r²SCAN predicts that CaIr2Zn4 (space group I4/mmm, No. 139) has an EFG tensor eigenvalue Vzz for Ca of 1.12 ×10²¹ V/m², a (Vxx − Vyy)/Vzz at the Ca site of 0.00, an absolute value of eQV_zz/h at the calcium nucleus of 1.10 MHz, a position of the highest-frequency peak in the calcium NQR spectrum of 0.237 MHz, an EFG tensor eigenvalue Vzz for Zn of -8.21 ×10²¹ V/m² and a (Vxx − Vyy)/Vzz at the Zn site of 0.90.

r²SCAN gives CaNiC2 (space group Amm2) an EFG tensor eigenvalue Vzz for Ca of -1.68 ×10²¹ V/m², a (Vxx − Vyy)/Vzz at the Ca site of 0.58, an absolute value of eQV_zz/h at the calcium nucleus of 1.65 MHz, a position of the highest-frequency peak in the calcium NQR spectrum of 0.342 MHz, an EFG tensor eigenvalue Vzz for Ni of 11.2 ×10²¹ V/m² and a (Vxx − Vyy)/Vzz at the Ni site of 0.09.

r²SCAN gives Ca4GeInN2 (space group Amm2, No. 38) an EFG tensor eigenvalue Vzz for In of 7.93 ×10²¹ V/m², a (Vxx − Vyy)/Vzz at the In site of 0.18, an absolute value of eQV_zz/h at the indium nucleus of 148 MHz, a position of the highest-frequency peak in the indium NQR spectrum of 24.6 MHz, an EFG tensor eigenvalue Vzz for Ge of 11.1 ×10²¹ V/m² and a (Vxx − Vyy)/Vzz at the Ge site of 0.02.

r²SCAN gives AsGaPd6Sr2 (space group R-3m, No. 166) an EFG tensor eigenvalue Vzz for Sr of -2.59 ×10²¹ V/m², a (Vxx − Vyy)/Vzz at the Sr site of 0.00, an absolute value of eQV_zz/h at the strontium nucleus of 19.1 MHz, a position of the highest-frequency peak in the strontium NQR spectrum of 3.19 MHz, an EFG tensor eigenvalue Vzz for Ga of -16.3 ×10²¹ V/m² and a (Vxx − Vyy)/Vzz at the Ga site of 0.00.

r²SCAN gives P2S8Zn3 (space group P-4n2, No. 118) an EFG tensor eigenvalue Vzz for P of -2.66 ×10²¹ V/m² and a (Vxx − Vyy)/Vzz at the P site of 0.89.

r2SCAN+rVV10 predicts that CsAcSiSe4 (space group P21/m) has an EFG tensor eigenvalue Vzz for Cs of 5.42 ×10²¹ V/m², a (Vxx − Vyy)/Vzz at the Cs site of 0.72, an absolute value of eQV_zz/h at the cesium nucleus of 0.450 MHz, a position of the highest-frequency peak in the cesium NQR spectrum of 0.091 MHz, an EFG tensor eigenvalue Vzz for Ac of -18.2 ×10²¹ V/m² and a (Vxx − Vyy)/Vzz at the Ac site of 0.68.

r²SCAN gives BaGeMg2Pt (space group I4mm, No. 107) an EFG tensor eigenvalue Vzz for Ba of 10.8 ×10²¹ V/m², a (Vxx − Vyy)/Vzz at the Ba site of 0.00, an absolute value of eQV_zz/h at the barium nucleus of 61.6 MHz, a position of the highest-frequency peak in the barium NQR spectrum of 30.8 MHz, an EFG tensor eigenvalue Vzz for Mg of 0.86 ×10²¹ V/m² and a (Vxx − Vyy)/Vzz at the Mg site of 0.45.

r2SCAN+rVV10 predicts that Cs3I8SrTl3 (space group R-3m, No. 166) has an EFG tensor eigenvalue Vzz for Sr of 0.51 ×10²¹ V/m², a (Vxx − Vyy)/Vzz at the Sr site of 0.00, an absolute value of eQV_zz/h at the strontium nucleus of 3.79 MHz and a position of the highest-frequency peak in the strontium NQR spectrum of 0.632 MHz.

r²SCAN gives Ni5TiZn2 (space group I4/mmm, No. 139) an EFG tensor eigenvalue Vzz for Ti of -0.69 ×10²¹ V/m², a (Vxx − Vyy)/Vzz at the Ti site of 0.00, an absolute value of eQV_zz/h at the titanium nucleus of 4.13 MHz, a position of the highest-frequency peak in the titanium NQR spectrum of 0.885 MHz, an EFG tensor eigenvalue Vzz for Zn of -1.85 ×10²¹ V/m² and a (Vxx − Vyy)/Vzz at the Zn site of 0.00.

r²SCAN predicts that Ag2InMg (space group P4/mmm, No. 123) has an EFG tensor eigenvalue Vzz for In of -6.96 ×10²¹ V/m², a (Vxx − Vyy)/Vzz at the In site of 0.00, an absolute value of eQV_zz/h at the indium nucleus of 130 MHz and a position of the highest-frequency peak in the indium NQR spectrum of 21.7 MHz.

r²SCAN predicts that Au5ClRb6 (space group C2/m, No. 12) has an EFG tensor eigenvalue Vzz for Cl of 0.08 ×10²¹ V/m², a (Vxx − Vyy)/Vzz at the Cl site of 0.15, an absolute value of eQV_zz/h at the chlorine nucleus of 0.158 MHz and a position of the highest-frequency peak in the chlorine NQR spectrum of 0.079 MHz.

r2SCAN+U+rVV10 predicts that Br5MnNaSr (space group C2/c, No. 15) has an EFG tensor eigenvalue Vzz for Na of 0.85 ×10²¹ V/m², a (Vxx − Vyy)/Vzz at the Na site of 0.72, an absolute value of eQV_zz/h at the sodium nucleus of 2.13 MHz, a position of the highest-frequency peak in the sodium NQR spectrum of 1.15 MHz, an EFG tensor eigenvalue Vzz for Sr of 3.76 ×10²¹ V/m² and a (Vxx − Vyy)/Vzz at the Sr site of 0.93.